DFT results

Br3IrTe6 [R-3c] / r2SCAN+rVV10 / elastic tensor component C11: 38.3 GPa / elastic tensor component C12: 12.3 GPa / elastic tensor component C13: 13.9 GPa / elastic tensor component C33: 66.3 GPa / elastic tensor component C44: 8.2 GPa / elastic tensor component C14: 6.5 GPa
AgGeS2Se [C2/m] / r2SCAN+rVV10 / elastic tensor component C46: 4.2 GPa